LaFeAl11 (space group C2/m) was studied in r2SCAN meta-GGA, where its largest sphere-integrated spin magnetic moment equals 1.89 Bohr magnetons. Within HSE06 hybrid DFT, the N(O)–Sr(La) pair in A-La2O3 (remark: the host may rearrange around N_O–Sr_La(+4); N_O–Sr_La(+4) may not be converged) is found to have a total magnetization for charge state q = +4 of 0 Bohr magnetons. Sn(Bi) in Bi4Se3S3 (space group Pmc21) (2a site (0, 0.09, 0), most favorable growth conditions for the defect) was studied in r2SCAN+rVV10 with HSE06 band edges (remark: further charges may be stable), where its defect formation enthalpy with the Fermi energy at midgap equals 0.54 eV. Within r2SCAN meta-GGA, a random alloy of BaZr0.7Si0.3(PO4)2 (space group C2/m) is found to have a cell volume per atom of 14 A^3/atom. Within Boltzmann equation in PET-MAD, on a structure that the potential relaxed and DFT didn't, Rb2SnTe4 (space group Pnma) (temperature: 300) is found to have a relative coherence contribution to the lattice thermal conductivity at 300 K (BTE, machine-learned potential) of 42.00 %, a 4ph share of the total scattering rate of heat-carrying phonons at 300 K (phonon BTE with an ML potential) of 15.0 %, a phonon mean free path at 50% cumulative lattice thermal conductivity at 300 K (BTE, machine-learning potential) of 4.5 nm, a lattice thermal conductivity along the a axis at 300 K from the Boltzmann transport equation with a machine learning interatomic potential of 0.18 W/m·K, a lattice thermal conductivity along the b axis at 300 K from the Boltzmann transport equation with a machine-learning potential of 0.30 W/m·K and a c-axis phonon thermal conductivity κ_ph at T = 300 K (Boltzmann transport equation, MLFF) of 0.21 W/m·K. Ca4Mg4Fe3H22 (space group P-43m) was studied in r2SCAN meta-GGA, where its ω_max equals 1894 cm-1, its ⟨ω_ph⟩ equals 810 cm-1, its Debye temperature from the mean phonon frequency equals 1554 K, its largest gap in the phonon spectrum equals 225 cm-1, its ZPVE equals 150.6 meV per atom and its heat capacity per unit mass at constant volume and 298 K equals 0.851 J g⁻¹ K⁻¹. PbCe2Br8 (space group C2/m) was studied in r2SCAN+rVV10, where its ΔE_hull equals 39 meV per atom, its cohesive energy equals 3.99 eV/atom, its crystal density equals 5.26 g/cm³ and its formation energy per atom including spin-orbit coupling equals -1.808 eV/atom. Within r2SCAN meta-GGA, Ca3Rh2Ga9 (space group Immm) is found to have a ρλ product along the least favorable axis of 30.2 ×10⁻¹⁶ Ω m².